## SnTi₃O₈ (P2)
HSE06 results
minimum direct CB1–CB2 splitting near the CBM (HSE06, up to 5 eV): 0.40 eV